Calculated properties

r²SCAN0 gives Cs<sub>3</sub>ReO<sub>5</sub> (P2<sub>1</sub>2<sub>1</sub>2<sub>1</sub>, orthorhombic) a cell volume V of 909.7 Å³ and a number of atoms in the cell of 36.
DFT-r2SCAN predicts that Na<sub>3</sub>Sn (Pm-3m, cubic) has a cell volume V of 114.7 Å³ and a number of formula units Z of 1.
DFT-PBEsol predicts that HfZrCo<sub>2</sub>Au<sub>2</sub>Zn<sub>2</sub> (P-4m2, tetragonal) has a volume of the unit cell of 123.3 Å³ and a number of formula units Z of 1.
rev-vdW-DF2 gives Ta<sub>2</sub>Te (P4/nmm, tetragonal) a volume of the unit cell (6 atoms) of 129.4 Å³.
DFT-PBEsol predicts that CsRb<sub>2</sub>AuC<sub>4</sub>N<sub>4</sub> (Cc, monoclinic) (remark: doubtful: the cell isn't fully relaxed) has a unit cell volume of 1100 Å³ and a number of formula units Z of 4.
SevenNet-l3i5 (machine-learned potential) gives Mn<sub>2</sub>BiS (C2/m, monoclinic) a cell volume V (8 atoms) of 142.8 Å³ and a volume per atom of 17.85 Å³.
DFT-r2SCAN predicts that NbPt (Pmma, orthorhombic) has a unit cell volume of 65.16 Å³ and a number of formula units Z of 2.
DFT-PBEsol gives CuCoAl<sub>2</sub> (I4/mmm, tetragonal) a unit cell volume (Z = 4) of 193.6 Å³.
DFT-r2SCAN predicts that Au<sub>2</sub>Zn<sub>2</sub>Sn (P4/mbm, tetragonal) has a cell volume of 181.0 Å³ and a number of atoms in the cell of 10.
DFT-PBEsol predicts that CSi<sub>7</sub> (Amm2, orthorhombic) has a conventional cell volume of 276.8 Å³, a number of atoms in the cell of 16 and a volume per atom of 17.30 Å³.
MACE-MPA-0 (machine-learned potential) gives Ge<sub>3</sub>C (P6<sub>3</sub>mc, hexagonal) a volume of the conventional unit cell (Z = 2) of 135.1 Å³ and a volume per atom of 16.88 Å³.
DFT-r2SCAN predicts that VAu<sub>5</sub> (Cmmm, orthorhombic) has a unit-cell volume of 206.6 Å³ and a number of atoms in the cell of 12.